First-principles data

## Ag3S2Se2V [Cmm2]
SevenNet-0 (machine-learned potential) results
formation energy from the elements: -0.4 eV/atom